V4As2CN [P-3m1] | PBEsol+DMFT | γ 19.000 mJ/(mol K²)
Zr4CrZn3 intermetallic [P4/mmm], (1 1 0) face, 4.6-Å-thick slab | PBEsol+DMFT | γ 18.872 mJ/(mol K²)
VWAs8 [C2] | PBEsol+DMFT | γ 8.41 mJ/(mol K²)
vanadium sulfide (V2S5) [P2_1/m], under uniaxial strain of +0.5% in the [010] direction | PBEsol+DMFT | γ 1.386 mJ/(mol K²)
ZrTi3N4 [Pmmm] | PBEsol+DMFT | γ 8.600 mJ/(mol K²)
Ta3Cr intermetallic [Fm-3m] | PBEsol+DMFT | γ 13.036 mJ/(mol K²)
VWS3Se [P3m1], external pressure of 6 GPa | PBEsol+DMFT | γ 11.466 mJ/(mol K²)
cobalt silver germanide (Co2AgGe4) [R-3m] | PBEsol+DMFT | γ 8.316 mJ/(mol K²)